Formula & System & Theory & Remark & Shortest distance from Ti to its first shell of neighbours [Å] \\
\hline
rhombohedral BaTiO$_{3}$ & at 10 GPa & r2SCAN meta-GGA & doubtful: two programs disagree under PBEsol & 1.966 \\